r2SCAN+rVV10 with HSE06 band edges predicts that the Nb$_{2}$B$_{3}$(010) [Cmcm]/aluminum nitride (10$\bar{1}$0) [P6$_{3}$mc] interface (remark: this method failed a lab check: a barrier's change between two metals on one substrate) has an electron Schottky barrier of 2.13 eV and a hole Schottky barrier of 3.52 eV.